With optB88-vdW, we obtain for Cd2Cs2SSe2 (space group C2/m) a volume of the unit cell of 471.9 Å³ and a number of formula units Z of 2. With r2SCAN+rVV10, we obtain for cotunnite-type barium bromochloride a conventional cell volume (12 atoms) of 369.8 Å³. Calculations on Sn4Au3Ag3Sb4 (space group P-1) with r2SCAN meta-GGA yield a cell volume V (Z = 1) of 343.5 Å³. With SevenNet-l3i5 (machine-learned potential), we obtain for CdGeTeO6 (space group P312) a cell volume V of 113.1 Å³, a number of atoms in the cell of 9 and a volume per atom of 12.57 Å³. Calculations on Bi2OF4 (space group C2/c) with r2SCAN+rVV10 yield a conventional cell volume (Z = 4) of 382.8 Å³. With optPBE-vdW, we obtain for orthorhombic silicon disulfide a volume of the unit cell (Z = 4) of 306.3 Å³. With EAM (force field), we obtain for Ag4Co (space group P-1) a conventional cell volume of 79.61 Å³ and a number of atoms in the cell of 5. With r2SCAN meta-GGA, we obtain for GdSiO3 (space group P21/c) a unit-cell volume of 310.8 Å³ and a number of formula units Z of 4. With rSCAN, we obtain for antifluorite potassium telluride a cell volume (Z = 4) of 543.0 Å³. Calculations on BiSbSeTe2 (space group R3m) with PET-OMat-S+D3(BJ) (machine-learned potential) yield a conventional cell volume (hexagonal axes) of 465.8 Å³, a number of formula units Z of 3 and a volume per atom of 31.05 Å³. With r2SCAN meta-GGA, we obtain for Au2Mg3 (space group I4/mmm) a conventional cell volume of 181.2 Å³ and a number of formula units Z of 2. With r2SCAN meta-GGA, we obtain for MnCuRbTe2 (space group I-4m2) a cell volume of 293.1 Å³, a number of formula units Z of 2 and a volume per atom of 29.31 Å³. With PET-MAD-S 1.6 (machine-learned potential), we obtain for C40 tantalum disilicide (space group P6_222) a volume of the conventional unit cell (Z = 3) of 128.0 Å³ and a volume per atom of 14.23 Å³. Calculations on AcLi3As2 (space group P-3m1) with HSE12 yield a volume of the conventional unit cell of 122.0 Å³ and a number of atoms in the cell of 6. Calculations on MoW2Ta (space group P1) with r2SCAN meta-GGA yield a cell volume of 195.2 Å³ and a number of atoms in the cell of 12. With r2SCAN meta-GGA, we obtain for ZnPd2Y3 (space group P4/mmm) a unit-cell volume of 130.6 Å³ and a number of atoms in the cell of 6. Calculations on colquiriite-type FeCaLiF6 with r2SCAN meta-GGA yield a unit-cell volume of 221.6 Å³ and a number of atoms in the cell of 18. With GFN1-xTB (tight binding), we obtain for W7Ta (space group Im-3m) a cell volume V of 264.9 Å³, a number of formula units Z of 2 and a volume per atom of 16.56 Å³. With r2SCAN meta-GGA, we obtain for PtCo2Hf2 (space group P4/mbm) a conventional cell volume of 154.6 Å³ and a number of formula units Z of 2. Calculations on RbSrSb (space group P4/nmm) with optB88-vdW yield a unit-cell volume (Z = 2) of 275.7 Å³ and a volume per atom of 45.95 Å³. Calculations on ordered Zn0.6Hg0.4Te (space group R3m) with HSE06 hybrid DFT yield a cell volume (hexagonal axes, 30 atoms) of 944.4 Å³. With DFT (PBE), we obtain for Mg4BaSi3 (space group P4/mmm) a unit cell volume (Z = 1) of 183.8 Å³. Calculations on GaAl2P3 (space group Imm2) with PET-MAD-S 1.6 (machine-learned potential) yield a unit-cell volume (12 atoms) of 245.2 Å³. Calculations on PbCd7Be8Ge16P32 (space group I-4) with HSEsol yield a volume of the unit cell (Z = 2) of 2506 Å³. With HSE06 hybrid DFT, we obtain for CsCl-type cobalt aluminide a unit cell volume (2 atoms) of 23.82 Å³. Calculations on NiRu (space group P3m1) with DFT (PBEsol) yield a unit cell volume of 72.40 Å³, a number of formula units Z of 3 and a volume per atom of 12.07 Å³. Calculations on LiIn2Ge (space group Fm-3m) with r2SCAN meta-GGA yield a conventional cell volume of 351.1 Å³, a number of formula units Z of 4 and a volume per atom of 21.94 Å³. With DFT-LDA, we obtain for titanium orthosilicate (space group Cmmm) a volume of the conventional unit cell of 106.7 Å³, a number of atoms in the cell of 12 and a volume per atom of 8.890 Å³. Calculations on ZnRu2La2 (space group C2/c) with r2SCAN meta-GGA yield a cell volume V (Z = 4) of 434.4 Å³ and a volume per atom of 21.72 Å³. With DFT (PBEsol), we obtain for WZnRa2O6 (space group Fm-3m) a cell volume (40 atoms) of 552.0 Å³. Calculations on MoRu2Co (space group P4/mmm) with r2SCAN meta-GGA yield a volume of the conventional unit cell (Z = 1) of 52.51 Å³ and a volume per atom of 13.13 Å³. With r2SCAN+D3(BJ), we obtain for ZrAs2O6F2 (space group P-3m1) a unit cell volume of 160.1 Å³ and a number of formula units Z of 1.